Computed values

r2SCAN+rVV10 run on 2D heterostructure In2Se3-tet/HfSe2 finished: interlayer binding energy per unit area = 12.7 meV Å⁻², van der Waals gap = 3.48 Å, interface dipole potential step = -0.0439 eV
EAM (force field) run on CoNi3 [R-3m, No. 166] finished: Voigt–Reuss–Hill shear modulus = 31.74 GPa, Young's modulus (Voigt–Reuss–Hill average) = 90.00 GPa, elastic constant C11 = 262.5 GPa, elastic constant C12 = 162.0 GPa, elastic constant C13 = 104.1 GPa, elastic constant C33 = 385.5 GPa
LDA run on La3NSeTe [P2_1/m, No. 11], (110) slab, film 7.6 angstroms in thickness (remark: doubtful: it includes the strain energy of another functional's geometry) finished: specific surface energy = 0.81 J/m²
r2SCAN run on CaCuPuSe3 [Cmcm, No. 63] finished: net magnetization = 0.83 μ_B/atom